Computed values

Task: estimate the DFT-r2SCAN result for huntite-type PrAl3(BO3)4.
Answer: shear modulus 86 GPa and Young's modulus 226 GPa

Task: estimate the DFT-r2SCAN result for CaMgAgAu (F-43m, #216).
Answer: shear modulus 14.2 GPa, Young's modulus 39.4 GPa, Poisson ratio 0.39, density 7.28 g/cm³, hydrostatic bulk modulus 60.5 GPa and universal anisotropy index 0.02

Q: What does r2SCAN+rVV10 give for Rb3Mg3H2Br7 (Cmcm, #63)?
A: The shear modulus is 9 GPa and the Young's modulus is 23 GPa.

Task: estimate the DFT-r2SCAN result for hcp Zn (P63/mmc, #194).
Answer: shear modulus 44.4 GPa, Poisson ratio 0.27, density 7.57 g/cm³, hydrostatic bulk modulus 67.4 GPa and universal anisotropy index 2.7
Measurements on it find a shear modulus of 42 GPa (hcp), a Poisson's ratio of 0.25 (298 K), a density of 7.14 g/cm³ (hexagonal close-packed) and a bulk modulus of 70 GPa (polycrystal, 293 K).

Task: estimate the DFT-r2SCAN result for PuGe3 (Pm-3m, #221).
Answer: shear modulus 47 GPa

Task: estimate the DFT-r2SCAN result for double perovskite Sr2AlTaO6 (Fm-3m).
Answer: shear modulus 120 GPa and Young's modulus 297 GPa

Q: What does r2SCAN+rVV10 give for C11H11BF2O3S (P-1, #2)?
A: The shear modulus is 4.6 GPa, the Young's modulus is 12.2 GPa, the Poisson ratio is 0.34, the density is 1.61 g/cm³, the hydrostatic bulk modulus is 11.2 GPa and the universal anisotropy index is 5.0.

Task: estimate the DFT-r2SCAN result for La2Pd4AsP3 (P-4m2).
Answer: shear modulus 47.2 GPa, Young's modulus 126 GPa, Poisson ratio 0.34, density 7.85 g/cm³, hydrostatic bulk modulus 128 GPa and universal anisotropy index 0.21

Q: What does DFT-r2SCAN give for PbMg2O4 (Imma, #74)?
A: The shear modulus is 64 GPa and the Young's modulus is 164 GPa.

Task: estimate the DFT-r2SCAN result for D022 TiAl3 (I4/mmm, #139).
Answer: shear modulus 97 GPa and Young's modulus 228 GPa
In experiments on it, the shear modulus is 93 GPa (tI8, polycrystal, average of single-crystal constants) and the Young's modulus is 215 GPa.

Q: What does DFT-r2SCAN give for Ca2TiIr4Si3 (P-4m2)?
A: The shear modulus is 65.7 GPa, the Young's modulus is 173 GPa, the Poisson ratio is 0.32, the density is 9.48 g/cm³, the hydrostatic bulk modulus is 160 GPa and the universal anisotropy index is 0.28.

Q: What does DFT-r2SCAN give for Sm2BiO2 (I4/mmm, #139)?
A: The shear modulus is 34.9 GPa, the Young's modulus is 90.3 GPa, the Poisson ratio is 0.29, the density is 8.37 g/cm³, the hydrostatic bulk modulus is 71.5 GPa and the universal anisotropy index is 0.65.